Calculated properties

GdCuOS (P4/nmm, no. 129) by DFT (r2SCAN) => field gradient Vzz (S) -0.69 ×10²¹ V/m², field gradient's asymmetry (S) 0.00, quadrupole coupling size (S) 1.16 MHz, highest NQR line (S) 0.580 MHz
Ru2MoGe (P4/mmm, no. 123) by DFT (r2SCAN) => field gradient Vzz (Ru) 1.63 ×10²¹ V/m², field gradient's asymmetry (Ru) 0.00, quadrupole coupling size (Ru) 18.1 MHz, highest NQR line (Ru) 5.42 MHz, field gradient Vzz (Mo) 5.58 ×10²¹ V/m², field gradient's asymmetry (Mo) 0.00
C4H16Cl2N2O10 (P2_1/c, no. 14) by r²SCAN+rVV10 => field gradient Vzz (N) -2.33 ×10²¹ V/m², field gradient's asymmetry (N) 0.84, quadrupole coupling size (N) 1.15 MHz, highest NQR line (N) 1.11 MHz, field gradient Vzz (Cl) -0.45 ×10²¹ V/m², field gradient's asymmetry (Cl) 0.53
Mn(OH)Cl (Pnma, no. 62) by r²SCAN+U+rVV10 => field gradient Vzz (Mn) 3.31 ×10²¹ V/m², field gradient's asymmetry (Mn) 0.55, quadrupole coupling size (Mn) 26.4 MHz, highest NQR line (Mn) 7.53 MHz, field gradient Vzz (O) 11.0 ×10²¹ V/m², field gradient's asymmetry (O) 0.11
TlInAl2Br8 (R-3, no. 148) by r²SCAN+rVV10 => field gradient Vzz (Tl) -6.84 ×10²¹ V/m², field gradient's asymmetry (Tl) 0.00, field gradient Vzz (In) 0.27 ×10²¹ V/m², field gradient's asymmetry (In) 0.00, quadrupole coupling size (In) 5.11 MHz, highest NQR line (In) 0.852 MHz
ScPd9Al2 (P4/mmm) by DFT (r2SCAN) => field gradient Vzz (Sc) 0.10 ×10²¹ V/m², field gradient's asymmetry (Sc) 0.00, quadrupole coupling size (Sc) 0.511 MHz, highest NQR line (Sc) 0.110 MHz, field gradient Vzz (Al) -0.10 ×10²¹ V/m², field gradient's asymmetry (Al) 0.00
Bi2Ge2S5 (P-3m1) by r²SCAN+rVV10 => field gradient Vzz (Bi) 0.32 ×10²¹ V/m², field gradient's asymmetry (Bi) 0.00, quadrupole coupling size (Bi) 3.24 MHz, highest NQR line (Bi) 0.540 MHz, field gradient Vzz (Ge) 0.162 ×10²¹ V/m², field gradient's asymmetry (Ge) 0.00
CaPdIn4 (Cmcm, no. 63) by DFT (r2SCAN) => field gradient Vzz (Ca) 2.02 ×10²¹ V/m², field gradient's asymmetry (Ca) 0.17, quadrupole coupling size (Ca) 1.99 MHz, highest NQR line (Ca) 0.425 MHz
Mn2Al (I4/mmm, no. 139) by DFT (r2SCAN) => field gradient Vzz (Mn) 3.06 ×10²¹ V/m², field gradient's asymmetry (Mn) 0.00, quadrupole coupling size (Mn) 24.4 MHz, highest NQR line (Mn) 7.32 MHz, field gradient Vzz (Al) -0.52 ×10²¹ V/m², field gradient's asymmetry (Al) 0.00
Eu5(BO3)3F (Pnma, no. 62) by DFT (r2SCAN) => field gradient Vzz (F) -0.61 ×10²¹ V/m², field gradient's asymmetry (F) 0.54
RbBa3BiO6 (R-3c, no. 167) by DFT (r2SCAN) => field gradient Vzz (O) 9.96 ×10²¹ V/m², field gradient's asymmetry (O) 0.18, quadrupole coupling size (O) 6.17 MHz, highest NQR line (O) 1.84 MHz
Sr8Bi5Te (I-4, no. 82) by r²SCAN+rVV10 => field gradient Vzz (Te) 5.33 ×10²¹ V/m², field gradient's asymmetry (Te) 0.00
Ca2Ga2Sn2O9 (Pbcn, no. 60) by DFT (r2SCAN) => field gradient Vzz (Ca) 1.40 ×10²¹ V/m², field gradient's asymmetry (Ca) 0.92, quadrupole coupling size (Ca) 1.38 MHz, highest NQR line (Ca) 0.268 MHz, field gradient Vzz (Ga) 2.79 ×10²¹ V/m², field gradient's asymmetry (Ga) 0.85
Y3PdPtAgIn3 (P-6, no. 174) by DFT (r2SCAN) => field gradient Vzz (Ag) 5.61 ×10²¹ V/m², field gradient's asymmetry (Ag) 0.00, field gradient Vzz (In) -10.7 ×10²¹ V/m², field gradient's asymmetry (In) 0.38, quadrupole coupling size (In) 200 MHz, highest NQR line (In) 32.9 MHz
BaCa2RhIn (P4/mmm) by DFT (r2SCAN) => field gradient Vzz (Rh) -14.2 ×10²¹ V/m², field gradient's asymmetry (Rh) 0.00
Li3GaRh2O6 (C2/m, no. 12) by DFT (r2SCAN) => field gradient Vzz (Ga) 2.20 ×10²¹ V/m², field gradient's asymmetry (Ga) 0.21, quadrupole coupling size (Ga) 9.09 MHz, highest NQR line (Ga) 4.58 MHz, field gradient Vzz (Rh) -0.26 ×10²¹ V/m², field gradient's asymmetry (Rh) 0.16
LiTl2LaBr6 (P2_1/c, no. 14) by r²SCAN+rVV10 => field gradient Vzz (Li) -0.015 ×10²¹ V/m², field gradient's asymmetry (Li) 0.88, quadrupole coupling size (Li) 0.014 MHz, highest NQR line (Li) 0.008 MHz, field gradient Vzz (Tl) -3.97 ×10²¹ V/m², field gradient's asymmetry (Tl) 0.21
BaPdAuBi2 (P21/m) by r²SCAN+rVV10 => field gradient Vzz (Ba) 1.93 ×10²¹ V/m², field gradient's asymmetry (Ba) 0.83, quadrupole coupling size (Ba) 11.0 MHz, highest NQR line (Ba) 6.09 MHz, field gradient Vzz (Pd) -1.13 ×10²¹ V/m², field gradient's asymmetry (Pd) 0.34
WOBr4 (I4/m, no. 87) by r²SCAN+rVV10 => field gradient Vzz (Br) 21.7 ×10²¹ V/m², field gradient's asymmetry (Br) 0.06, quadrupole coupling size (Br) 162 MHz, highest NQR line (Br) 81.2 MHz
VW8 (I4/mmm, no. 139) by DFT (r2SCAN) => field gradient Vzz (V) -0.27 ×10²¹ V/m², field gradient's asymmetry (V) 0.00, quadrupole coupling size (V) 0.335 MHz, highest NQR line (V) 0.072 MHz
Na5CoO2Te (P4/mmm, no. 123) by DFT (r2SCAN) => field gradient Vzz (Co) 6.07 ×10²¹ V/m², field gradient's asymmetry (Co) 0.00, quadrupole coupling size (Co) 61.7 MHz, highest NQR line (Co) 13.2 MHz, field gradient Vzz (O) 0.149 ×10²¹ V/m², field gradient's asymmetry (O) 0.00
InTa3Se6 (P63/mcm) by r²SCAN+rVV10 => field gradient Vzz (In) -3.69 ×10²¹ V/m², field gradient's asymmetry (In) 0.00, quadrupole coupling size (In) 68.9 MHz, highest NQR line (In) 11.5 MHz, field gradient Vzz (Se) -3.41 ×10²¹ V/m², field gradient's asymmetry (Se) 0.93
NaAg2YCl6 (R3, no. 146) by r²SCAN+rVV10 => field gradient Vzz (Na) 0.062 ×10²¹ V/m², field gradient's asymmetry (Na) 0.00, quadrupole coupling size (Na) 0.157 MHz, highest NQR line (Na) 0.078 MHz, field gradient Vzz (Y) -0.054 ×10²¹ V/m², field gradient's asymmetry (Y) 0.00
YMgZn4 (P6/mmm, no. 191) by DFT (r2SCAN) => field gradient Vzz (Y) -2.73 ×10²¹ V/m², field gradient's asymmetry (Y) 0.00, field gradient Vzz (Mg) -0.48 ×10²¹ V/m², field gradient's asymmetry (Mg) 0.00, quadrupole coupling size (Mg) 2.33 MHz, highest NQR line (Mg) 0.698 MHz
SrY2Pt9 (R-3m) by DFT (r2SCAN) => field gradient Vzz (Sr) 8.76 ×10²¹ V/m², field gradient's asymmetry (Sr) 0.00, quadrupole coupling size (Sr) 64.6 MHz, highest NQR line (Sr) 10.8 MHz, field gradient Vzz (Y) 1.86 ×10²¹ V/m², field gradient's asymmetry (Y) 0.00
ZnWO3F2 (Cmcm, no. 63) by DFT (r2SCAN) => field gradient Vzz (F) -6.92 ×10²¹ V/m², field gradient's asymmetry (F) 0.78
Sn2OBrF (Cmme, no. 67) by DFT (r2SCAN) => field gradient Vzz (Sn) -18.4 ×10²¹ V/m², field gradient's asymmetry (Sn) 0.64, field gradient Vzz (O) -0.67 ×10²¹ V/m², field gradient's asymmetry (O) 0.82, quadrupole coupling size (O) 0.412 MHz, highest NQR line (O) 0.112 MHz
TaNb14Ir (Cmmm, no. 65) by DFT (r2SCAN) => field gradient Vzz (Ta) 16.8 ×10²¹ V/m², field gradient's asymmetry (Ta) 0.42, quadrupole coupling size (Ta) 1284 MHz, highest NQR line (Ta) 270 MHz
Ba2Pd3AgIn4 (P-4m2, no. 115) by DFT (r2SCAN) => field gradient Vzz (Ba) -0.43 ×10²¹ V/m², field gradient's asymmetry (Ba) 0.96, quadrupole coupling size (Ba) 2.43 MHz, highest NQR line (Ba) 1.39 MHz, field gradient Vzz (Ag) 9.68 ×10²¹ V/m², field gradient's asymmetry (Ag) 0.00
Ba2Sr(BO3)2 (R-3m, no. 166) by DFT (r2SCAN) => field gradient Vzz (Ba) 16.4 ×10²¹ V/m², field gradient's asymmetry (Ba) 0.00, quadrupole coupling size (Ba) 93.7 MHz, highest NQR line (Ba) 46.9 MHz, field gradient Vzz (Sr) -8.84 ×10²¹ V/m², field gradient's asymmetry (Sr) 0.00
Zr5Si2Te (I4/mcm, no. 140) by DFT (r2SCAN) => field gradient Vzz (Si) 2.89 ×10²¹ V/m², field gradient's asymmetry (Si) 0.34, field gradient Vzz (Te) 9.23 ×10²¹ V/m², field gradient's asymmetry (Te) 0.00
La4MgPt (F-43m, no. 216) by DFT (r2SCAN) => field gradient Vzz (Mg) 0.29 ×10²¹ V/m², field gradient's asymmetry (Mg) 0.00, quadrupole coupling size (Mg) 1.39 MHz, highest NQR line (Mg) 0.417 MHz